| formula | space group | case | theory | remark | result |
|---|---|---|---|---|---|
| CdMg3Sr2 | #166 | - | r2SCAN | - | plasma frequency ωp 4.53 eV; RMS Fermi velocity 5.59 ×10⁵ m/s; figure of merit ρ0λ 15.1 ×10⁻¹⁶ Ω m²; smallest principal plasma frequency 4.48 eV; highest plasma frequency ωp in any direction 4.65 eV; ρ × λ (best axis) 14.6 ×10⁻¹⁶ Ω m² |
| Tl2(HF2)F | Immm | - | r2SCAN+rVV10 shifted to the HSE06 gap | - | long-wavelength refractive index 1.84; high-frequency dielectric constant 3.39; n(589 nm) 1.89; long-wavelength birefringence 0.102; birefringence Δn at 589 nm 0.121; Abbe value 22 |
| Sc2ZrIn3 | P4/mmm | - | r2SCAN | - | absorption cross section per unit volume of a small sphere in water from 400 to 700 nm 14 μm²/μm³; absorption cross section per unit volume of a small sphere in water from 700 to 1350 nm 7.2 μm²/μm³ |
| Bi2Au2Ca3 | #65 | - | r2SCAN+rVV10 | - | plasma frequency ωp 4.82 eV; RMS Fermi velocity 8.92 ×10⁵ m/s; figure of merit ρ0λ 20.7 ×10⁻¹⁶ Ω m²; smallest principal plasma frequency 3.33 eV; highest plasma frequency ωp in any direction 6.79 eV; ρ × λ (best axis) 12.3 ×10⁻¹⁶ Ω m² |
| Pd2ZrSn | Fm-3m | - | r2SCAN | has imaginary modes | largest imaginary phonon frequency -32 cm-1; phonon cut-off frequency ν_max 186 cm-1 |
| AlLaBa2S5 | #36 | - | r2SCAN+rVV10 and r2SCAN | - | electron Fröhlich coupling constant 1.89; binding energy of the electron polaron 63 meV; effective mass of the electron polaron 0.80 mₑ; Frohlich coupling strength for holes 2.88; polaron binding energy Ep (holes) 99 meV; ⟨ħω_LO⟩ 33 meV |
| Ca5Au4Ga | P4/mmm | - | r2SCAN | - | width of the photon-energy range with hyperbolic dispersion 0.00 eV; average imaginary part of the interband relative permittivity (800–2500 nm) 19 |
| AgLaCaSe3(010) | #11 | film 8.3 angstroms in thickness | r2SCAN | - | surface energy per unit area 0.55 J m-2 |
| film of LaCuOSe(100) on CaPtO3(010) | - | - | r2SCAN+rVV10 with HSE06 band edges | - | VBO (LaCuOSe − CaPtO3) 1.69 eV; CBO (LaCuOSe − CaPtO3) 1.20 eV |
| ZnEr2BaO5 | #62 | - | r2SCAN | 4f levels left out | calculated direct gap Eg^dir 3.66 eV |
| Zn5Te4S | #44 | - | r2SCAN+rVV10 | - | pressure coefficient dω/dp of the highest optical phonon 7.4 cm-1/GPa; mode Grüneisen parameter of the highest-frequency phonon 1.37; γ_min for phonon modes with ω ≥ 50 cm-1 -1.6; K 56 GPa |
| Sc2GeTe(10-17) | #166 | - | r2SCAN | - | surface energy per unit area 0.80 J m-2 |